Computed values

Ga₃AsTe₂Se in Cm
functional: r2SCAN+rVV10 and r2SCAN
highest longitudinal piezoelectric constant e: 0.26 C/m2
effective d33 along the optimum direction: 3.8 pC/N
highest piezoelectric d constant for shear deformation: 6.0 pC/N
magnitude of the piezoelectric charge constant under hydrostatic pressure: 3.6 pC/N
maximum longitudinal piezoelectric voltage coefficient: 36.4 mV m/N
maximum k_t²: 0.8 %

SrYAl₃O₇ in Cmm2
functional: DFT (r2SCAN)
highest longitudinal piezoelectric constant e: 0.71 C/m2
effective d33 along the optimum direction: 8.4 pC/N
highest piezoelectric d constant for shear deformation: 20.1 pC/N
magnitude of the piezoelectric charge constant under hydrostatic pressure: 2.3 pC/N
maximum longitudinal piezoelectric voltage coefficient: 84.6 mV m/N
maximum k_t²: 3.3 %

Mg₂CoF₆ in R3
functional: r2SCAN+U and HSE06
highest longitudinal piezoelectric constant e: 0.10 C/m2
effective d33 along the optimum direction: 1.6 pC/N
highest piezoelectric d constant for shear deformation: 4.2 pC/N
magnitude of the piezoelectric charge constant under hydrostatic pressure: 0.4 pC/N
maximum longitudinal piezoelectric voltage coefficient: 38.7 mV m/N
maximum k_t²: 0.2 %

Mg₂Sn₂AsP₃ in C2
functional: r2SCAN+rVV10 and r2SCAN
highest longitudinal piezoelectric constant e: 0.15 C/m2
effective d33 along the optimum direction: 2.1 pC/N
highest piezoelectric d constant for shear deformation: 3.8 pC/N
magnitude of the piezoelectric charge constant under hydrostatic pressure: 0.1 pC/N
maximum longitudinal piezoelectric voltage coefficient: 21.3 mV m/N
maximum k_t²: 0.2 %

TiV₇O₁₂ in P1
functional: r2SCAN+U and HSE06
highest longitudinal piezoelectric constant e: 1.33 C/m2
effective d33 along the optimum direction: 6.1 pC/N
highest piezoelectric d constant for shear deformation: 14.2 pC/N
magnitude of the piezoelectric charge constant under hydrostatic pressure: 2.2 pC/N
maximum longitudinal piezoelectric voltage coefficient: 28.0 mV m/N
maximum k_t²: 1.9 %

ZnGaPS in R3m
functional: DFT (r2SCAN)
highest longitudinal piezoelectric constant e: 0.06 C/m2
effective d33 along the optimum direction: 0.4 pC/N
highest piezoelectric d constant for shear deformation: 0.8 pC/N
magnitude of the piezoelectric charge constant under hydrostatic pressure: 0.4 pC/N
maximum longitudinal piezoelectric voltage coefficient: 5.0 mV m/N
maximum k_t²: 0.0 %

HfSeS in P3m1
functional: r2SCAN+rVV10 and r2SCAN
highest longitudinal piezoelectric constant e: 0.21 C/m2
effective d33 along the optimum direction: 2.7 pC/N
highest piezoelectric d constant for shear deformation: 5.1 pC/N
magnitude of the piezoelectric charge constant under hydrostatic pressure: 0.9 pC/N
maximum longitudinal piezoelectric voltage coefficient: 10.9 mV m/N
maximum k_t²: 0.2 %